{"compound": "Ce1 Fe2 O9 Sr3", "space_group": "P-3m1, no. 164", "method": "r²SCAN+U", "Fermi-level DOS projected onto Sr 4d orbitals (per eV per Sr atom)": 0.001, "Fermi-level DOS projected onto Ce 5d orbitals (per eV per Ce atom)": 0.009, "Fermi-level DOS projected onto Ce 4f orbitals (per eV per Ce atom)": 0.085, "Fermi-level DOS projected onto Fe 3d orbitals (per eV per Fe atom)": 0.095, "Fermi-level DOS projected onto O 2p orbitals (per eV per O atom)": 0.075}
{"compound": "half-Heusler LiZnAs", "space_group": "F-43m", "method": "DFT-LDA", "Hill-averaged Poisson ratio": 0.211, "polycrystalline longitudinal sound velocity [km s⁻¹]": 5.098, "isotropic aggregate V_S [km s⁻¹]": 3.086, "θ_D from the mean sound velocity [K]": 400.1}
{"compound": "Be1 Cu2 Si1 Te4", "space_group": "I-42m, no. 121", "system": "Cu-on-Be antisite defect (Cu_Be)", "method": "HSE06 hybrid DFT", "acceptor level (0/−) above E_v [eV]": 0.04, "acceptor level (0/−) below E_c [eV]": 0.78}
{"compound": "Cd2AsCl2", "space_group": "P21/c", "system": "As vacancy, in the growth that favours it most", "method": "r²SCAN+rVV10 with HSE06 band edges", "formation energy (charge -1, Fermi level at VBM) [eV]": 2.72, "formation energy (charge -2, Fermi level at VBM) [eV]": 4.61, "formation energy (charge -3, Fermi level at VBM) [eV]": 6.44}